Calculations on La2PdAu2 (space group #12) with r²SCAN yield an elastic modulus c11 of 69.8 GPa, an elastic modulus c12 of 55.1 GPa, an elastic modulus c13 of 58.9 GPa, an elastic modulus c22 of 105 GPa, an elastic modulus c23 of 65.0 GPa and an elastic modulus c33 of 87.4 GPa.
Calculations on Na4MgSi2Se6 (space group #5) with r²SCAN yield an elastic modulus c46 of 2.5 GPa.
With r²SCAN, we obtain for TiPo (space group #194) an elastic modulus c11 of 70.4 GPa, an elastic modulus c12 of 27.3 GPa, an elastic modulus c13 of 49.7 GPa, an elastic modulus c33 of 91.0 GPa and an elastic modulus c44 of 54.0 GPa.
Calculations on Mn2Zn5 (space group #15) with r²SCAN yield an elastic modulus c11 of 153 GPa, an elastic modulus c12 of 69.3 GPa, an elastic modulus c13 of 56.3 GPa, an elastic modulus c22 of 137 GPa, an elastic modulus c23 of 59.6 GPa and an elastic modulus c33 of 157 GPa.